{"formula": "rhombohedral InCuPdSr", "sg": "No. 160", "xc": "r2SCAN", "formation energy relative to the convex hull [meV/atom]": 83, "cohesive energy [eV atom⁻¹]": 3.50, "density of states at the Fermi energy [per eV per atom]": 0.46, "γ_band [mJ/(mol K²)]": 4.32, "density [g/cc]": 6.49}